Computed values

LDA predicts that Mo2TaNbO8 [Cmm2] has a unit cell volume of 266.3 Å³, a number of formula units Z of 2 and a volume per atom of 11.09 Å³.

r2SCAN gives ThB4O8 [C2/c] a unit cell volume of 450.3 Å³ and a number of formula units Z of 4.

r²SCAN+SOC gives LaZrZnCd [I4/mmm] a unit cell volume of 380.4 Å³, a number of atoms in the cell of 16 and a volume per atom of 23.78 Å³.

optB88-vdW predicts that Y3TaN4 [Cmmm] has a unit cell volume of 212.6 Å³ and a number of formula units Z of 2.